First-principles data

PbUO₂(SeO₃)₂ (space group Pmc2₁), nitrogen on the oxygen site (NO), 4c site (0.35, 0.35, 0.61) by r2SCAN with HSE06 band edges -> N_unpaired (q = +3) 0.00, N_unpaired (q = +2) 1, N_unpaired (q = +1) 0.00, N_unpaired (q = -1) 0.00